Computed values

With r2SCAN+SOC, we obtain for La3GaTe6 (Cmc21) a VB spin splitting of 0.00 meV and a spin-orbit-induced spin splitting in the conduction band of 0.00 meV.
Calculations on SrGaF5 (P2_12_12_1, No. 19) with r2SCAN+SOC yield a VB spin splitting of 1 meV and a spin-orbit-induced spin splitting in the conduction band of 0.00 meV.
Calculations on SrSeO4 (I4_1/a, No. 88) with r2SCAN+SOC yield a VB spin splitting of 0.00 meV, a VB spin-splitting coefficient α of 0.00 eV Å, a spin-orbit-induced spin splitting in the conduction band of 0.00 meV and a conduction-band spin-splitting coefficient α of 0.00 eV Å.
Calculations on CdCN3H6I3 (Cc) with r2SCAN+SOC yield a VB spin splitting of 34 meV, a VB spin-splitting coefficient α of 0.28 eV Å, a spin-orbit-induced spin splitting in the conduction band of 0.00 meV and a conduction-band spin-splitting coefficient α of 0.14 eV Å.
Calculations on La2MoSiO8 (P21/c) with r2SCAN+SOC yield a VB spin splitting of 0.00 meV, a VB spin-splitting coefficient α of 0.00 eV Å, a spin-orbit-induced spin splitting in the conduction band of 0.00 meV and a conduction-band spin-splitting coefficient α of 0.00 eV Å.
Calculations on Cs2KZn2F7 (I4/mmm, No. 139) with r2SCAN+SOC yield a VB spin splitting of 0.00 meV, a VB spin-splitting coefficient α of 0.00 eV Å, a spin-orbit-induced spin splitting in the conduction band of 0.00 meV and a conduction-band spin-splitting coefficient α of 0.00 eV Å.
Calculations on Cs2CuAs (Cmcm) with r2SCAN+SOC yield a VB spin splitting of 0.00 meV, a VB spin-splitting coefficient α of 0.00 eV Å, a spin-orbit-induced spin splitting in the conduction band of 0.00 meV and a conduction-band spin-splitting coefficient α of 0.00 eV Å.
With r2SCAN+SOC, we obtain for KBrF (I4/mmm) a VB spin splitting of 0.00 meV, a VB spin-splitting coefficient α of 0.00 eV Å, a spin-orbit-induced spin splitting in the conduction band of 0.00 meV and a conduction-band spin-splitting coefficient α of 0.00 eV Å.